DFT results

| formula | space group | method | remark | result |
|---|---|---|---|---|
| CaIn$_2$P$_2$ | R$\bar{3}$m, no. 166 | r²SCAN + SOC | The undoped crystal's own electrons and holes change the coefficient by 10 μV/K or more up to 10¹⁸ per cm³ at 900 K, and the second set's often at heavier doping and lower temperature too. Those values hang on the gap, and on giving electrons and holes the same relaxation time. r2SCAN usually makes a gap too narrow. HSE06 gives these bands a gap of 1.12 eV | intrinsic σ/τ at 600 K 0.0016 ×10¹⁸ per Ω m s; intrinsic σ/τ at 900 K 0.045 ×10¹⁸ per Ω m s |
| Hg3SeS2 | Cmc21 | r²SCAN + SOC | The undoped crystal's own electrons and holes change the coefficient by 10 μV/K or more up to 10¹⁹ per cm³ at 300 K, up to 10²⁰ at 600 K and up to 10²⁰ at 900 K, and the second set's often at heavier doping and lower temperature too. Those values, of which some even have their sign reversed, hang on the gap, and on giving electrons and holes the same relaxation time. r2SCAN can close a real gap. HSE06 gives these bands a gap of 0.23 eV | intrinsic σ/τ at 300 K 0.84 ×10¹⁸ per Ω m s; intrinsic σ/τ at 600 K 2.0 ×10¹⁸ per Ω m s; intrinsic σ/τ at 900 K 3.5 ×10¹⁸ per Ω m s |
| Cd$_2$K$_2$O$_3$ | P2$_1$/c, no. 14 | r²SCAN + SOC | The undoped crystal's own electrons and holes change the coefficient by 10 μV/K or more up to 10¹⁸ per cm³ at 900 K, and the second set's often at heavier doping and lower temperature too. Those values hang on the gap, and on giving electrons and holes the same relaxation time. r2SCAN usually makes a gap too narrow. HSE06 gives these bands a gap of 1.93 eV | intrinsic σ/τ at 600 K 0.00020 ×10¹⁸ per Ω m s; intrinsic σ/τ at 900 K 0.014 ×10¹⁸ per Ω m s |
| La3Ge3Cl2 | C2/m | HSE06 + SOC | - | intrinsic σ/τ at 300 K 86 ×10¹⁸ per Ω m s; intrinsic σ/τ at 600 K 86 ×10¹⁸ per Ω m s; intrinsic σ/τ at 900 K 85 ×10¹⁸ per Ω m s |
| Ca$_2$P$_2$Zn | Cmc2$_1$, no. 36 | r²SCAN + SOC | - | intrinsic σ/τ at 600 K 1.5e-05 ×10¹⁸ per Ω m s; intrinsic σ/τ at 900 K 0.0020 ×10¹⁸ per Ω m s |
| AsSe$_3$Te | P2$_1$/m, no. 11 | r²SCAN + SOC | The undoped crystal's own electrons and holes change the coefficient by 10 μV/K or more up to 10²¹ per cm³ at 300 K, up to 10²¹ at 600 K and up to 10²¹ at 900 K, and the second set's often at heavier doping and lower temperature too. Those values, of which some even have their sign reversed, hang on the overlap, and on giving electrons and holes the same relaxation time. r2SCAN can close a real gap. HSE06 gives these bands no gap | electrical conductivity divided by relaxation time (undoped, third-best conducting axis, 300 K) 8.9 ×10¹⁸ per Ω m s; electrical conductivity divided by relaxation time (undoped, third-best conducting axis, 600 K) 9.3 ×10¹⁸ per Ω m s; electrical conductivity divided by relaxation time (undoped, third-best conducting axis, 900 K) 9.8 ×10¹⁸ per Ω m s |
| BBiS$_4$Sn | P2$_1$, no. 4 | HSE06 + SOC | - | ratio of electrical conductivity to relaxation time along the highest-conductivity axis at 900 K without doping 0.00017 ×10¹⁸ per Ω m s; electrical conductivity divided by relaxation time (undoped, second-best conducting axis, 900 K) 0.00014 ×10¹⁸ per Ω m s; electrical conductivity divided by relaxation time (undoped, third-best conducting axis, 900 K) 4.4e-05 ×10¹⁸ per Ω m s |
| In$_4$P$_4$SZn | R3m, no. 160 | r²SCAN + SOC | The undoped crystal's own electrons and holes change the coefficient by 10 μV/K or more up to 10¹⁸ per cm³ at 900 K, and the second set's often at heavier doping and lower temperature too. Those values hang on the gap, and on giving electrons and holes the same relaxation time. r2SCAN usually makes a gap too narrow. HSE06 gives these bands a gap of 1.36 eV | intrinsic σ/τ at 600 K 0.00025 ×10¹⁸ per Ω m s; intrinsic σ/τ at 900 K 0.010 ×10¹⁸ per Ω m s |
| Ag$_2$CaSiTe$_4$ | I$\bar{4}$2m, no. 121 | r²SCAN + SOC | - | undoped electrical conductivity over relaxation time along the a axis at 900 K 0.00087 ×10¹⁸ per Ω m s; undoped electrical conductivity over relaxation time along the c axis at 900 K 0.00087 ×10¹⁸ per Ω m s |
| AuSbO3 | C2/m | HSE06 + SOC | - | electrical conductivity divided by relaxation time (undoped, third-best conducting axis, 300 K) 0.00021 ×10¹⁸ per Ω m s; electrical conductivity divided by relaxation time (undoped, third-best conducting axis, 600 K) 0.042 ×10¹⁸ per Ω m s; electrical conductivity divided by relaxation time (undoped, third-best conducting axis, 900 K) 0.31 ×10¹⁸ per Ω m s |
| B$_4$Ir$_4$Y | P4$_2$/n, no. 86 | r²SCAN + SOC | The undoped crystal's own electrons and holes change the coefficient by 10 μV/K or more up to 10²¹ per cm³ at 300 K, up to 10²¹ at 600 K and up to 10²¹ at 900 K, and the second set's often at heavier doping and lower temperature too. Those values hang on the overlap, and on giving electrons and holes the same relaxation time. r2SCAN can close a real gap. HSE06 gives these bands no gap | intrinsic σ/τ at 300 K 100 ×10¹⁸ per Ω m s; intrinsic σ/τ at 600 K 98 ×10¹⁸ per Ω m s; intrinsic σ/τ at 900 K 97 ×10¹⁸ per Ω m s |
| Ca$_4$In$_2$N | I4$_1$/amd, no. 141 | r²SCAN + SOC | The undoped crystal's own electrons and holes change the coefficient by 10 μV/K or more up to 10²⁰ per cm³ at 300 K, up to 10²¹ at 600 K and up to 10²¹ at 900 K, and the second set's often at heavier doping and lower temperature too. Those values hang on the overlap, and on giving electrons and holes the same relaxation time. r2SCAN can close a real gap. HSE06 gives these bands no gap | intrinsic σ/τ at 300 K 130 ×10¹⁸ per Ω m s; intrinsic σ/τ at 600 K 130 ×10¹⁸ per Ω m s; intrinsic σ/τ at 900 K 130 ×10¹⁸ per Ω m s |
| B$_2$C$_2$Y | P4/mbm, no. 127 | HSE06 + SOC | - | undoped electrical conductivity over relaxation time along the a axis at 300 K 610 ×10¹⁸ per Ω m s; undoped electrical conductivity over relaxation time along the a axis at 600 K 610 ×10¹⁸ per Ω m s; undoped electrical conductivity over relaxation time along the a axis at 900 K 610 ×10¹⁸ per Ω m s; undoped electrical conductivity over relaxation time along the c axis at 300 K 600 ×10¹⁸ per Ω m s; undoped electrical conductivity over relaxation time along the c axis at 600 K 590 ×10¹⁸ per Ω m s; undoped electrical conductivity over relaxation time along the c axis at 900 K 580 ×10¹⁸ per Ω m s |
| orthorhombic perovskite BaS$_3$Zr | - | HSE06 + SOC | - | intrinsic σ/τ at 900 K 0.00027 ×10¹⁸ per Ω m s |
| AgNbO$_6$Te | P$\bar{3}$1c, no. 163 | r²SCAN + SOC | The undoped crystal's own electrons and holes change the coefficient by 10 μV/K or more up to 10¹⁸ per cm³ at 600 K and up to 10¹⁹ at 900 K, and the second set's often at heavier doping and lower temperature too. Those values, of which some even have their sign reversed, hang on the gap, and on giving electrons and holes the same relaxation time. r2SCAN usually makes a gap too narrow. HSE06 gives these bands a gap of 1.99 eV | intrinsic σ/τ at 600 K 0.0034 ×10¹⁸ per Ω m s; intrinsic σ/τ at 900 K 0.094 ×10¹⁸ per Ω m s |
| Nb$_3$S$_5$ | P1, no. 1 | HSE06 + SOC | - | ratio of electrical conductivity to relaxation time along the highest-conductivity axis at 300 K without doping 7.1 ×10¹⁸ per Ω m s; ratio of electrical conductivity to relaxation time along the highest-conductivity axis at 600 K without doping 11 ×10¹⁸ per Ω m s; ratio of electrical conductivity to relaxation time along the highest-conductivity axis at 900 K without doping 14 ×10¹⁸ per Ω m s; electrical conductivity divided by relaxation time (undoped, second-best conducting axis, 300 K) 5.5 ×10¹⁸ per Ω m s; electrical conductivity divided by relaxation time (undoped, second-best conducting axis, 600 K) 8.9 ×10¹⁸ per Ω m s; electrical conductivity divided by relaxation time (undoped, second-best conducting axis, 900 K) 13 ×10¹⁸ per Ω m s |
| As$_3$Cd$_2$PSn$_2$ | C2, no. 5 | HSE06 + SOC | - | electrical conductivity divided by relaxation time (undoped, third-best conducting axis, 300 K) 4.2e-05 ×10¹⁸ per Ω m s; electrical conductivity divided by relaxation time (undoped, third-best conducting axis, 600 K) 0.018 ×10¹⁸ per Ω m s; electrical conductivity divided by relaxation time (undoped, third-best conducting axis, 900 K) 0.17 ×10¹⁸ per Ω m s |
| BiCa$_3$P | Pnma, no. 62 | r²SCAN + SOC | The undoped crystal's own electrons and holes change the coefficient by 10 μV/K or more up to 10¹⁸ per cm³ at 900 K, and the second set's often at heavier doping and lower temperature too. Those values hang on the gap, and on giving electrons and holes the same relaxation time. r2SCAN usually makes a gap too narrow | undoped electrical conductivity over relaxation time along the a axis at 600 K 7.3e-05 ×10¹⁸ per Ω m s; undoped electrical conductivity over relaxation time along the a axis at 900 K 0.0055 ×10¹⁸ per Ω m s; conductivity-to-relaxation-time ratio (undoped, b direction, 600 K) 5.7e-05 ×10¹⁸ per Ω m s; conductivity-to-relaxation-time ratio (undoped, b direction, 900 K) 0.0040 ×10¹⁸ per Ω m s; undoped electrical conductivity over relaxation time along the c axis at 600 K 5.3e-05 ×10¹⁸ per Ω m s; undoped electrical conductivity over relaxation time along the c axis at 900 K 0.0042 ×10¹⁸ per Ω m s |
| NbIrS4 | Pmn21 | HSE06 + SOC | - | intrinsic σ/τ at 600 K 0.0031 ×10¹⁸ per Ω m s; intrinsic σ/τ at 900 K 0.077 ×10¹⁸ per Ω m s |
| S$_3$SbSc | P2$_1$/m, no. 11 | r²SCAN + SOC | The undoped crystal's own electrons and holes change the coefficient by 10 μV/K or more up to 10¹⁸ per cm³ at 900 K, and the second set's often at heavier doping and lower temperature too. Those values hang on the gap, and on giving electrons and holes the same relaxation time. r2SCAN usually makes a gap too narrow. HSE06 gives these bands a gap of 1.31 eV | intrinsic σ/τ at 600 K 0.00085 ×10¹⁸ per Ω m s; intrinsic σ/τ at 900 K 0.026 ×10¹⁸ per Ω m s |
| CuInP$_2$Se$_6$ | P$\bar{3}$1c, no. 163 | r²SCAN + SOC | The undoped crystal's own electrons and holes change the coefficient by 10 μV/K or more up to 10¹⁹ per cm³ at 600 K and up to 10²⁰ at 900 K, and the second set's often at heavier doping and lower temperature too. Those values, of which some even have their sign reversed, hang on the gap, and on giving electrons and holes the same relaxation time. r2SCAN usually makes a gap too narrow | intrinsic σ/τ at 300 K 0.00012 ×10¹⁸ per Ω m s; intrinsic σ/τ at 600 K 0.067 ×10¹⁸ per Ω m s; intrinsic σ/τ at 900 K 0.63 ×10¹⁸ per Ω m s |
| SSi | Cmc2$_1$, no. 36 | r²SCAN + SOC | The undoped crystal's own electrons and holes change the coefficient by 10 μV/K or more up to 10¹⁹ per cm³ at 600 K and up to 10¹⁹ at 900 K, and the second set's often at heavier doping and lower temperature too. Those values, of which some even have their sign reversed, hang on the gap, and on giving electrons and holes the same relaxation time. r2SCAN usually makes a gap too narrow. HSE06 gives these bands a gap of 0.83 eV | undoped electrical conductivity over relaxation time along the a axis at 300 K 0.00096 ×10¹⁸ per Ω m s; undoped electrical conductivity over relaxation time along the a axis at 600 K 0.081 ×10¹⁸ per Ω m s; undoped electrical conductivity over relaxation time along the a axis at 900 K 0.46 ×10¹⁸ per Ω m s; conductivity-to-relaxation-time ratio (undoped, b direction, 300 K) 0.00068 ×10¹⁸ per Ω m s; conductivity-to-relaxation-time ratio (undoped, b direction, 600 K) 0.051 ×10¹⁸ per Ω m s; conductivity-to-relaxation-time ratio (undoped, b direction, 900 K) 0.25 ×10¹⁸ per Ω m s |
| BaSn$_2$Sr$_3$ | Pmc2$_1$, no. 26 | r²SCAN + SOC | The undoped crystal's own electrons and holes change the coefficient by 10 μV/K or more up to 10¹⁹ per cm³ at 600 K and up to 10²⁰ at 900 K, and the second set's often at heavier doping and lower temperature too. Those values, of which some even have their sign reversed, hang on the gap, and on giving electrons and holes the same relaxation time. r2SCAN usually makes a gap too narrow | undoped electrical conductivity over relaxation time along the c axis at 300 K 0.00022 ×10¹⁸ per Ω m s; undoped electrical conductivity over relaxation time along the c axis at 600 K 0.042 ×10¹⁸ per Ω m s; undoped electrical conductivity over relaxation time along the c axis at 900 K 0.32 ×10¹⁸ per Ω m s |
| Ba2NCl | R-3m | r²SCAN + SOC | The undoped crystal's own electrons and holes change the coefficient by 10 μV/K or more up to 10¹⁸ per cm³ at 900 K, and the second set's often at heavier doping and lower temperature too. Those values hang on the gap, and on giving electrons and holes the same relaxation time. r2SCAN usually makes a gap too narrow. HSE06 gives these bands a gap of 1.88 eV | intrinsic σ/τ at 600 K 0.00018 ×10¹⁸ per Ω m s; intrinsic σ/τ at 900 K 0.015 ×10¹⁸ per Ω m s |
| Ag3AsS3 | R3c | r²SCAN + SOC | - | undoped electrical conductivity over relaxation time along the a axis at 900 K 0.0023 ×10¹⁸ per Ω m s; undoped electrical conductivity over relaxation time along the c axis at 900 K 0.0015 ×10¹⁸ per Ω m s |
| Ga3PTe3 | Cm | r²SCAN + SOC | The undoped crystal's own electrons and holes change the coefficient by 10 μV/K or more up to 10¹⁹ per cm³ at 300 K, up to 10²⁰ at 600 K and up to 10²⁰ at 900 K, and the second set's often at heavier doping and lower temperature too. Those values, of which some even have their sign reversed, hang on the gap, and on giving electrons and holes the same relaxation time. r2SCAN usually makes a gap too narrow. HSE06 gives these bands a gap of 0.38 eV | ratio of electrical conductivity to relaxation time along the highest-conductivity axis at 300 K without doping 0.68 ×10¹⁸ per Ω m s; ratio of electrical conductivity to relaxation time along the highest-conductivity axis at 600 K without doping 3.3 ×10¹⁸ per Ω m s; ratio of electrical conductivity to relaxation time along the highest-conductivity axis at 900 K without doping 8.2 ×10¹⁸ per Ω m s; electrical conductivity divided by relaxation time (undoped, second-best conducting axis, 300 K) 0.45 ×10¹⁸ per Ω m s; electrical conductivity divided by relaxation time (undoped, second-best conducting axis, 600 K) 2.4 ×10¹⁸ per Ω m s; electrical conductivity divided by relaxation time (undoped, second-best conducting axis, 900 K) 5.9 ×10¹⁸ per Ω m s |
| Cu2O | Cmcm | r²SCAN + SOC | The undoped crystal's own electrons and holes change the coefficient by 10 μV/K or more up to 10¹⁸ per cm³ at 600 K and up to 10¹⁹ at 900 K, and the second set's often at heavier doping and lower temperature too. Those values, of which some even have their sign reversed, hang on the gap, and on giving electrons and holes the same relaxation time. r2SCAN usually makes a gap too narrow. HSE06 gives these bands a gap of 1.89 eV | intrinsic σ/τ at 600 K 0.013 ×10¹⁸ per Ω m s; intrinsic σ/τ at 900 K 0.23 ×10¹⁸ per Ω m s |
| Li2CuAs | P63/mmc | r²SCAN + SOC | The undoped crystal's own electrons and holes change the coefficient by 10 μV/K or more up to 10²¹ per cm³ at 300 K, up to 10²¹ at 600 K and up to 10²¹ at 900 K, and the second set's often at heavier doping and lower temperature too. Those values hang on the overlap, and on giving electrons and holes the same relaxation time. r2SCAN can close a real gap. HSE06 gives these bands no gap | intrinsic σ/τ at 300 K 89 ×10¹⁸ per Ω m s; intrinsic σ/τ at 600 K 90 ×10¹⁸ per Ω m s; intrinsic σ/τ at 900 K 93 ×10¹⁸ per Ω m s |
| Hg2ZnS3 | Cmc21 | HSE06 + SOC | - | undoped electrical conductivity over relaxation time along the a axis at 900 K 0.0025 ×10¹⁸ per Ω m s; conductivity-to-relaxation-time ratio (undoped, b direction, 900 K) 0.0025 ×10¹⁸ per Ω m s; undoped electrical conductivity over relaxation time along the c axis at 900 K 0.0025 ×10¹⁸ per Ω m s |
| BiI3 | P-31m | r²SCAN + SOC | The undoped crystal's own electrons and holes change the coefficient by 10 μV/K or more up to 10¹⁸ per cm³ at 900 K, and the second set's often at heavier doping and lower temperature too. Those values hang on the gap, and on giving electrons and holes the same relaxation time. r2SCAN usually makes a gap too narrow. HSE06 gives these bands a gap of 1.53 eV | intrinsic σ/τ at 900 K 0.0029 ×10¹⁸ per Ω m s |
| Cd$_5$S$_4$Te | I$\bar{4}$m2, no. 119 | HSE06 + SOC | - | intrinsic σ/τ at 900 K 0.0032 ×10¹⁸ per Ω m s |
| Ba2MgBiSb | Cmc21 | r²SCAN + SOC | The undoped crystal's own electrons and holes change the coefficient by 10 μV/K or more up to 10¹⁸ per cm³ at 900 K, and the second set's often at heavier doping and lower temperature too. Those values hang on the gap, and on giving electrons and holes the same relaxation time. r2SCAN usually makes a gap too narrow. HSE06 gives these bands a gap of 0.82 eV | undoped electrical conductivity over relaxation time along the a axis at 600 K 0.0060 ×10¹⁸ per Ω m s; undoped electrical conductivity over relaxation time along the a axis at 900 K 0.11 ×10¹⁸ per Ω m s; conductivity-to-relaxation-time ratio (undoped, b direction, 600 K) 0.0022 ×10¹⁸ per Ω m s; conductivity-to-relaxation-time ratio (undoped, b direction, 900 K) 0.037 ×10¹⁸ per Ω m s; undoped electrical conductivity over relaxation time along the c axis at 600 K 0.0020 ×10¹⁸ per Ω m s; undoped electrical conductivity over relaxation time along the c axis at 900 K 0.041 ×10¹⁸ per Ω m s |